First-principles data

DFT-r2SCAN run on TaMoBeB (Amm2) finished: volume of the conventional unit cell (Z = 2) = 90.80 Å³
DFT-r2SCAN run on In3AlP4 (P-43m) finished: volume of the conventional unit cell = 194.2 Å³, number of formula units Z = 1